Calculated properties

At the r2SCAN+rVV10 and r2SCAN level, AgAlTeSe [Cc] shows an elastic constant C46 of -1.5 GPa.

According to r2SCAN, LaNRh2Si2 [I4/mmm] has an elastic constant C11 of 253 GPa, an elastic constant C12 of 142 GPa, an elastic constant C13 of 118 GPa, an elastic constant C33 of 346 GPa, an elastic constant C44 of 72.4 GPa and an elastic constant C66 of 115 GPa.

At the r2SCAN+U level, La2ZnMoO6 [P-1] shows an elastic constant C44 of 64.1 GPa, an elastic constant C55 of 48.8 GPa, an elastic constant C66 of 36.1 GPa, an elastic constant C14 of -15.3 GPa, an elastic constant C15 of -4.0 GPa and an elastic constant C16 of -3.7 GPa.

At the r2SCAN level, La2Pd3Si2 [C2/m] shows an elastic constant C46 of -3.5 GPa.

At the r2SCAN+rVV10 level, MnAuTe4 [P2/m] shows an elastic constant C44 of 23.4 GPa, an elastic constant C55 of 29.3 GPa, an elastic constant C66 of 21.3 GPa, an elastic constant C15 of 1.1 GPa, an elastic constant C25 of -19.1 GPa and an elastic constant C35 of 4.1 GPa.

At the r2SCAN+U level, CaCo2O4 [Pnma] shows an elastic constant C11 of 367 GPa, an elastic constant C12 of 96.3 GPa, an elastic constant C13 of 135 GPa, an elastic constant C22 of 462 GPa, an elastic constant C23 of 137 GPa and an elastic constant C33 of 390 GPa.

At the r2SCAN level, Ba2Cu2O13P2Te2 [C2/c] shows an elastic constant C44 of 16.1 GPa, an elastic constant C55 of 57.8 GPa, an elastic constant C66 of 17.2 GPa, an elastic constant C15 of -4.5 GPa, an elastic constant C25 of -5.5 GPa and an elastic constant C35 of -16.0 GPa.

According to r2SCAN, Nb2TaW8 [C2/m] has an elastic constant C11 of 475 GPa, an elastic constant C12 of 179 GPa, an elastic constant C13 of 186 GPa, an elastic constant C22 of 481 GPa, an elastic constant C23 of 182 GPa and an elastic constant C33 of 470 GPa.

According to r2SCAN+rVV10, C20H30N8O8 [P-1] has an elastic constant C44 of 6.5 GPa, an elastic constant C55 of 3.4 GPa, an elastic constant C66 of 3.5 GPa, an elastic constant C14 of 1.8 GPa, an elastic constant C15 of -1.7 GPa and an elastic constant C16 of 0.2 GPa.

At the r2SCAN level, O6PdV2 [C2/c] shows an elastic constant C11 of 177 GPa, an elastic constant C12 of 72.4 GPa, an elastic constant C13 of 23.5 GPa, an elastic constant C22 of 71.0 GPa, an elastic constant C23 of 35.4 GPa and an elastic constant C33 of 110 GPa.

According to r2SCAN+U, CaCrFeLaO6 [Pc] has an elastic constant C11 of 317 GPa, an elastic constant C12 of 128 GPa, an elastic constant C13 of 131 GPa, an elastic constant C22 of 288 GPa, an elastic constant C23 of 121 GPa and an elastic constant C33 of 309 GPa.

At the r2SCAN level, AgLaPtY [F-43m] shows an elastic constant C11 of 119 GPa, an elastic constant C12 of 63.9 GPa and an elastic constant C44 of 10.9 GPa.

At the r2SCAN+rVV10 level, bismuth(III) azide [P-1] shows an elastic constant C45 of 1.7 GPa, an elastic constant C46 of -5.5 GPa and an elastic constant C56 of -3.2 GPa.

According to r2SCAN, AlPtSr [Pbcm] has an elastic constant C44 of 58.1 GPa, an elastic constant C55 of 28.5 GPa and an elastic constant C66 of 20.2 GPa.

According to r2SCAN+rVV10, BrClGa [C2/m] has an elastic constant C44 of 12.2 GPa, an elastic constant C55 of 13.8 GPa, an elastic constant C66 of 5.2 GPa, an elastic constant C15 of -2.2 GPa, an elastic constant C25 of -2.6 GPa and an elastic constant C35 of -1.3 GPa.

At the r2SCAN level, HfN6Sc3Zr2 [C2/m] shows an elastic constant C46 of 9.6 GPa.

At the r2SCAN level, CSi2W2Y2 [C2/m] shows an elastic constant C46 of 5.3 GPa.

According to r2SCAN, Y2Pd3Ge2 [C2/m] has an elastic constant C46 of 1.0 GPa.

According to r2SCAN, Pt2YZn4 [P4_2/mnm] has an elastic constant C11 of 144 GPa, an elastic constant C12 of 102 GPa, an elastic constant C13 of 108 GPa, an elastic constant C33 of 193 GPa, an elastic constant C44 of 27.9 GPa and an elastic constant C66 of 45.2 GPa.

According to r2SCAN+U, Ca2CrO6Sb [P2_1/m] has an elastic constant C11 of 275 GPa, an elastic constant C12 of 104 GPa, an elastic constant C13 of 126 GPa, an elastic constant C22 of 321 GPa, an elastic constant C23 of 102 GPa and an elastic constant C33 of 292 GPa.

According to r2SCAN, As2LaPtRh [P4/nmm] has an elastic constant C11 of 193 GPa, an elastic constant C12 of 100 GPa, an elastic constant C13 of 116 GPa, an elastic constant C33 of 199 GPa, an elastic constant C44 of 61.8 GPa and an elastic constant C66 of 51.9 GPa.

At the r2SCAN+rVV10 level, B2Br15Tb10 [P-1] shows an elastic constant C44 of 30.8 GPa, an elastic constant C55 of 16.2 GPa, an elastic constant C66 of 17.8 GPa, an elastic constant C14 of 2.8 GPa, an elastic constant C15 of -2.2 GPa and an elastic constant C16 of -4.0 GPa.

At the r2SCAN level, InNi4Zn [C2/m] shows an elastic constant C44 of 101 GPa, an elastic constant C55 of 51.5 GPa, an elastic constant C66 of 91.7 GPa, an elastic constant C15 of 14.8 GPa, an elastic constant C25 of 6.4 GPa and an elastic constant C35 of -11.9 GPa.

At the r2SCAN level, La3NiZn [C2/m] shows an elastic constant C11 of 69.2 GPa, an elastic constant C12 of 33.0 GPa, an elastic constant C13 of 41.1 GPa, an elastic constant C22 of 78.7 GPa, an elastic constant C23 of 28.6 GPa and an elastic constant C33 of 58.6 GPa.

At the r2SCAN level, ZrCr2 [Cmcm] shows an elastic constant C44 of 40.5 GPa, an elastic constant C55 of 54.6 GPa and an elastic constant C66 of 34.6 GPa.

At the r2SCAN level, Fe2Ge3 [Pcca] shows an elastic constant C44 of 52.4 GPa, an elastic constant C55 of 75.6 GPa and an elastic constant C66 of 109 GPa.

According to r2SCAN, AlCu3Se4 [I-42m] has an elastic constant C11 of 83.9 GPa, an elastic constant C12 of 69.9 GPa, an elastic constant C13 of 65.4 GPa, an elastic constant C33 of 94.4 GPa, an elastic constant C44 of 28.2 GPa and an elastic constant C66 of 28.6 GPa.

At the r2SCAN level, Au3InZr4 [P4/mmm] shows an elastic constant C11 of 145 GPa, an elastic constant C12 of 80.9 GPa, an elastic constant C13 of 108 GPa, an elastic constant C33 of 185 GPa, an elastic constant C44 of 74.0 GPa and an elastic constant C66 of 44.7 GPa.

According to r2SCAN, AgInS4Si [I-4] has an elastic constant C11 of 52.9 GPa, an elastic constant C12 of 22.3 GPa, an elastic constant C13 of 34.9 GPa, an elastic constant C33 of 52.0 GPa, an elastic constant C44 of 20.9 GPa and an elastic constant C66 of 16.4 GPa.

According to r2SCAN, AgAlCa2 [P2_1/m] has an elastic constant C44 of 25.3 GPa, an elastic constant C55 of 12.9 GPa, an elastic constant C66 of 14.6 GPa, an elastic constant C15 of 2.9 GPa, an elastic constant C25 of -0.4 GPa and an elastic constant C35 of -6.8 GPa.

At the r2SCAN level, Ga2Rh3Y [P6/mmm] shows an elastic constant C11 of 253 GPa, an elastic constant C12 of 86.4 GPa, an elastic constant C13 of 124 GPa, an elastic constant C33 of 302 GPa and an elastic constant C44 of 83.5 GPa.

At the r2SCAN level, Zr4Fe7Si6 [Im-3m] shows an elastic constant C11 of 259 GPa, an elastic constant C12 of 82.8 GPa and an elastic constant C44 of 103 GPa.